First-principles data

spinel ZnFe2O4 (Fd-3m) by r²SCAN+U -> cell volume (56 atoms) 603.1 Å³
CdHgZnS₃ (P3m1, trigonal) by Stillinger-Weber (force field) -> unit cell volume (Z = 1) 138.6 Å³